Simulation summary

Crystal & Space group & Functional & Result \\
\hline
Cu2SiSe3 & Cc, No. 9 & the study of doping limits (r²SCAN, against HSE06's band edges) & EF − EV at the p-type doping limit -0.57 eV; E_CBM − E_pin for n-type doping 0.73 eV \\
SnGeSi8 & I-4, No. 82 & the study of doping limits (r²SCAN+rVV10, against HSE06's band edges) & EF − EV at the p-type doping limit -1.28 eV; E_CBM − E_pin for n-type doping -0.94 eV \\
GaNaGe2Se6 & Cc, No. 9 & the study of doping limits (r²SCAN+rVV10, against HSE06's band edges) & EF − EV at the p-type doping limit 0.80 eV; E_CBM − E_pin for n-type doping 0.62 eV; lower of the two doping limits, each measured into the gap from its band edge 0.62 eV \\
CaSrTeSe & R3m, No. 160 & the study of doping limits (r²SCAN+rVV10, against HSE06's band edges) & EF − EV at the p-type doping limit -0.53 eV; E_CBM − E_pin for n-type doping -1.24 eV; larger of the n-type and p-type doping limits -0.53 eV \\